Calculated properties

Calculations on triclinic InPS2Se2 (space group P1, No. 1) with r2SCAN yield a volume of the conventional unit cell (6 atoms) of 161.9 Å³. Calculations on B1 lithium chloride with r2SCAN+D4 yield a unit cell volume (8 atoms) of 131.5 Å³. With HISS, we obtain for tetragonal ordered Mg0.5Cd0.5Ag (space group P4/mmm, No. 123) a volume of the unit cell of 75.01 Å³ and a number of atoms in the cell of 4. Calculations on hexagonal Sc3O (space group P6_322, No. 182) with r2SCAN yield a unit cell volume of 143.1 Å³, a number of atoms in the cell of 8 and a volume per atom of 17.89 Å³. Calculations on orthorhombic MgMn2Rh2P4 (space group Cmcm, No. 63) with r2SCAN+rVV10 yield a unit-cell volume of 536.8 Å³ and a number of atoms in the cell of 36. With MS2, we obtain for PbTiO3 (space group Amm2) a conventional cell volume (Z = 2) of 122.0 Å³. With HSE06, we obtain for monoclinic Pb4STeSe2 (space group P2_1/m, No. 11) a unit cell volume of 477.4 Å³ and a number of formula units Z of 2. Calculations on silicon with PBE yield a conventional cell volume (8 atoms) of 163.5 Å³ and a volume per atom of 20.44 Å³. With r2SCAN, we obtain for Ba8Sr2Au3IrO16 (space group Pmm2) a volume of the conventional unit cell of 512.4 Å³ and a number of formula units Z of 1. Calculations on rhombohedral bismuth oxyselenide (space group R-3m, No. 166) with optB88-vdW yield a volume of the conventional unit cell (hexagonal axes) of 309.6 Å³ and a number of formula units Z of 3. Calculations on NaLaRu2O6 (space group Amm2) with PBE yield a unit cell volume of 239.1 Å³ and a number of atoms in the cell of 20. Calculations on monoclinic Sc4GaSeS2 (space group P2/m, No. 10) with HSE06 yield a volume of the unit cell of 152.6 Å³ and a number of formula units Z of 1.